Simulation summary

| crystal | space group | method | result |
|---|---|---|---|
| Cs1 F3 Pb1 | I4/mcm | vdW-DF-cx | cell volume 449.3 Å³; number of formula units Z 4; volume per atom 22.46 Å³ |
| Sr3Ta2TiO9 | P-3m1 | DFT (PBEsol) | unit cell volume 189.3 Å³; number of atoms in the cell 15 |